DFT results

Crystal  Symmetry  System  Theory  Result
Na3SbO3  I-43m  Te-on-Sb substitution  DD-RSH-CAM  E(+/0) - E_VBM 3.96 eV; E_CBM - E(+/0) 1.51 eV; E(0/-) - E_VBM 4.83 eV; E_CBM - E(0/-) 0.65 eV; E(-/2-) - E_VBM 5.21 eV; E_CBM - E(-/2-) 0.27 eV
MgHgZn2S4  I-42m  Li on Mg's site  r²SCAN with HSE06 band edges  E(+/-) - E_VBM 0.60 eV; E_CBM - E(+/-) 2.08 eV
IrS2  Pnma  As-on-S substitution, Wyck. 4c, x/a = 0.26, y/b = 0.25, z/c = 0.68  DD-RSH-CAM  E(0/-) - E_VBM 0.05 eV; E_CBM - E(0/-) 0.92 eV
Ba2P2Se6  P21/c  Br-on-Se substitution, Wyckoff position 4e at (0.33, 0.52, 0.26)  r²SCAN+rVV10 with HSE06 band edges  E(+/0) - E_VBM 1.41 eV; E_CBM - E(+/0) 1.72 eV; E(0/-) - E_VBM 1.59 eV; E_CBM - E(0/-) 1.54 eV